Compound  Space group  Case  Functional  Remark  Magnetic moment [μ_B/atom]
TbGaF6  No. 225  -  DFT (PBE)  4f moments left out  0.0
ZnTe  -  -  HSE06 hybrid DFT  -  0.0
MgPtSn  No. 186  -  r2SCAN meta-GGA  -  0.0
Cd2PtTe2Br4  No. 164  -  vdW-DF3-opt2  -  0.0
Rb3CrS4  No. 42  -  r2SCAN meta-GGA  -  0.1
MgBNi3  No. 221  on the lattice of MgCNi3  DFT (PBEsol)  -  0.0
antifluorite Li2Se  Fm-3m  -  vdW-DF3-opt2  -  0.0
Li2TlSn  No. 225  -  r2SCAN meta-GGA  -  0.0
Cs2Ca(SeO3)2  No. 166  -  r2SCAN+rVV10  -  0.0
LiSeH  No. 76  -  r2SCAN+rVV10  -  0.0
EuGaF5  No. 4  -  r2SCAN+rVV10  the magnetic order is undecided  1.0
BaPb4(PO4)3(OH)  No. 173  -  r2SCAN meta-GGA  -  0.0
K2HfP2  No. 72  -  DFT (PBE)  -  0.0
SrNiTi2O6  No. 146  -  r2SCAN+U  -  0.0
SmOs3B2  P6/mmm  -  r2SCAN meta-GGA  4f moments left out  0.0
Cs3MgH5  No. 140  -  r2SCAN+rVV10  -  0.0